First-principles data

compound & space group & functional & volume [Å³/atom] \\
\hline
trigonal MgHg$_5$SeTe$_5$ & P3m1 & LAK & 36 \\
Y5O4(TeO3)2Cl3 & C2/m & r2SCAN & 17 \\
tetragonal CoInSn$_4$ & P4/mmm & PBEsol & 24 \\
tetragonal CuRuO$_4$ & I4$_1$/a & r2SCAN+U+rVV10 & 11 \\